First-principles data

| crystal | symmetry | method | spin contribution to the total magnetic moment with SOC [μB per formula unit] |
|---|---|---|---|
| monoclinic Pu3TlCs2O12 | C2/m, monoclinic | r2SCAN+U | 4.64 |
| La5Pd2Bi | I4/mcm | DFT-r2SCAN | 0.91 |
| trigonal TaMgTeO6 | P-31c, trigonal | DFT-r2SCAN | 0.98 |
| MgZr5Sn3 | P63/mcm | DFT-r2SCAN | 0.52 |
| tetragonal In4PtY5 | P4/mmm, tetragonal | DFT-r2SCAN | 0.12 |
| TlBa7(BO3)6 | R-3 | DFT-r2SCAN | 1.00 |